DFT results

## Na₂HPO₄ [P2₁/c]
r²SCAN results
remark: without LO-TO splitting
highest Γ-point phonon frequency: 2707 cm⁻¹

## ScNi₂(111)/PrOCl(001)
r²SCAN+rVV10 with HSE06 band edges results
remark: this method failed a lab check: a barrier's change between two metals on one substrate; 4f levels left out
barrier height Φ_Bn: 1.55 eV
barrier height Φ_Bp: 4.35 eV

## GaPO4 [C2221], electrons
r²SCAN+SOC results
maximum S²σ/τ at 300 K: 3.0 ×10¹⁰ W/(m K² s)
maximum S²σ/τ at 600 K: 8.4 ×10¹⁰ W/(m K² s)
maximum S²σ/τ at 900 K: 15 ×10¹⁰ W/(m K² s)

## ZnMn2SiS5 [Pmn21]
r²SCAN+rVV10 results
density ρ: 3.37 g cm⁻³
energy above the lowest-energy combination of other phases: 54 meV/atom
cohesive energy of the solid: 4.12 eV per atom

## ordered ZnGe₀.₅Si₀.₅N₂ [I4̄]
r²SCAN results
ratio of bulk to shear moduli (K/G): 1.76
speed of sound (longitudinal): 8.00 km s⁻¹
shear-wave speed c_s: 4.55 km s⁻¹
mean sound velocity v_m: 5.05 km s⁻¹
θ_Debye: 682 K
minimum lattice thermal conductivity: 2.0 W/mK

## RbPuCl₅ [C2/c]
r²SCAN+U results
distance to the convex hull: 37 meV/atom
density ρ: 3.48 g cm⁻³

## AgSn₃Se₄ [Cmmm]
r²SCAN+rVV10 results
ħω_p (intraband, unscreened): 3.65 eV
smallest eigenvalue of the unscreened plasma frequency tensor: 3.49 eV
energy of the lowest plasmon mode: 15.63 eV
solar absorptivity of the opaque material: 49 %
fraction of daylight transmitted by a 10-nm-thick film: 18 %
hyperbolic window width: 0.00 eV

## CaHfSiO₅ [C2/c], (110) face, outermost layer O, subsurface CaSiO, O and O
r²SCAN results
surface formation energy: 1.48 J m-2